Computed values

DFT (r2SCAN) predicts that Ba3Sn [P63/m, #176] has an occupation n_5p per Ba atom of 6.0, an occupied Ba 5p band center relative to the Fermi level of -14.82 eV, an occupation n_5s per Sn atom of 1.8, an occupied Sn 5s band center relative to the Fermi level of -6.97 eV, an occupation n_5p per Sn atom of 4.4 and an occupied Sn 5p band center relative to the Fermi level of -1.65 eV. DFT (r2SCAN) gives MgGe2Se3 [Immm, #71] a distance between the nearest magnesium and selenium atoms of 2.75 Å and a distance between the nearest germanium and selenium atoms of 2.78 Å. hybrid DFT (HSE06) predicts that the (010) surface of NaUP3O11 [P21/c] (ending in NaO over 2 O, from the bulk band edges) has a surface electron affinity (EA) of 3.67 eV. PBEsol+DMFT gives MnFe4 [C2/m, #12] ((001) biaxial strain, ε = +3.6%) a largest screened d-shell local moment in the paramagnetic phase of 2.168 Bohr magnetons and a maximum equal-time d-shell moment of 2.819 Bohr magnetons. r2SCAN+rVV10 gives Rb4NaPa3Se8 [R-3m, #166] a main component Vzz of the EFG tensor at Na of 0.23 ×10²¹ V/m², a η of the EFG at Na of 0.21, a Na quadrupolar coupling magnitude of 0.566 MHz and a maximum sodium nuclear quadrupole resonance (NQR) frequency of 0.285 MHz. DFT (r2SCAN) gives recoil-free γ-ray resonance absorption by ruthenium-99 in Ba2NdRuO6 [Fm-3m, #225] a Ru isomer shift relative to Ru metal of 0.11 mm/s, a Ru quadrupole coupling constant of 0.00 mm/s, a main component Vzz of the EFG tensor at Ru of 0.026 ×10²¹ V/m² and a η of the EFG at Ru of 0.00. DFT-LDA gives InGaTe2 [P3m1, #156] (remark: without LO-TO splitting) a maximum zone-center phonon frequency (no LO-TO splitting) of 251 1/cm. DFT (r2SCAN) predicts that Li2PbGeTe4 [I-42m] has an enthalpy of formation of -0.56 eV per atom.